DFT results

AgIn2Ga [P4/mmm, no. 123]
functional: r2SCAN meta-GGA
reflectivity at 450 nm: 88 %
reflectivity at 550 nm: 87 %
reflectivity at 633 nm: 86 %
reflectivity at 650 nm: 86 %

Ti6SiC4 [Cmcm, no. 63]
functional: r2SCAN meta-GGA
reflectivity at 450 nm: 50 %
reflectivity at 550 nm: 49 %
reflectivity at 633 nm: 51 %
reflectivity at 650 nm: 50 %

Ag5ZnGa2 [Pbam, no. 55]
functional: r2SCAN meta-GGA
reflectivity at 450 nm: 65 %
reflectivity at 550 nm: 83 %
reflectivity at 633 nm: 88 %
reflectivity at 650 nm: 89 %

Mg2Rh5Si2As [P4/mbm, no. 127]
functional: r2SCAN meta-GGA
reflectivity at 450 nm: 53 %
reflectivity at 550 nm: 56 %
reflectivity at 633 nm: 54 %
reflectivity at 650 nm: 54 %

Pd2ZnAl [P4/mmm, no. 123]
functional: r2SCAN meta-GGA
reflectivity at 450 nm: 33 %
reflectivity at 550 nm: 61 %
reflectivity at 633 nm: 80 %
reflectivity at 650 nm: 83 %

Ag3Sn [I4/mmm]
functional: r2SCAN meta-GGA
reflectivity at 450 nm: 67 %
reflectivity at 550 nm: 63 %
reflectivity at 633 nm: 65 %
reflectivity at 650 nm: 66 %

LaPdGeP [P4/nmm, no. 129]
functional: r2SCAN meta-GGA
reflectivity at 450 nm: 46 %
reflectivity at 550 nm: 38 %
reflectivity at 633 nm: 33 %
reflectivity at 650 nm: 32 %

Pd3CuZn4 [P4/mmm, no. 123]
functional: r2SCAN meta-GGA
reflectivity at 450 nm: 49 %
reflectivity at 550 nm: 62 %
reflectivity at 633 nm: 73 %
reflectivity at 650 nm: 75 %

Ag3Au4Al2 [C2/m]
functional: r2SCAN meta-GGA
reflectivity at 450 nm: 61 %
reflectivity at 550 nm: 72 %
reflectivity at 633 nm: 77 %
reflectivity at 650 nm: 78 %

Y2Al3Sn [Pmm2, no. 25]
functional: r2SCAN meta-GGA
reflectivity at 450 nm: 49 %
reflectivity at 550 nm: 54 %
reflectivity at 633 nm: 59 %
reflectivity at 650 nm: 59 %

Ca2CuAu3 [Fmmm, no. 69]
functional: r2SCAN meta-GGA
reflectivity at 450 nm: 44 %
reflectivity at 550 nm: 53 %
reflectivity at 633 nm: 51 %
reflectivity at 650 nm: 50 %

Y2Al3 [Cmce, no. 64]
functional: r2SCAN meta-GGA
reflectivity at 450 nm: 50 %
reflectivity at 550 nm: 50 %
reflectivity at 633 nm: 55 %
reflectivity at 650 nm: 56 %